First-principles data

According to r2SCAN meta-GGA, FePd2Be3 in P4/mmm has a total magnetic moment of 2.25 μB per formula unit. According to r2SCAN meta-GGA, LuOsSi in Pnma has a total magnetic moment of 0.00 μB per formula unit. At the r²SCAN+rVV10 level, AlSb2Te2BrCl4 in C2/c shows a total magnetic moment of 0.00 μB per formula unit. At the r²SCAN+rVV10 level, AcBr3 in P63/m shows a total magnetic moment of 0.00 μB per formula unit. At the r2SCAN meta-GGA level, Sr3RuMn2O9 in P63/mmc shows a total magnetic moment of 0.00 μB per formula unit. According to r²SCANh, Ag4NiIr3(SO4)8 in P-1 (remark: the magnetic order is undecided) has a total magnetic moment of 1.00 μB per formula unit. At the r2SCAN meta-GGA level, MgTaN2 in P63/mmc (remark: the magnetic order is undecided) shows a total magnetic moment of 0.7 μB per formula unit. At the r2SCAN meta-GGA level, Pt2Ga in Pmma shows a total magnetic moment of 0.00 μB per formula unit.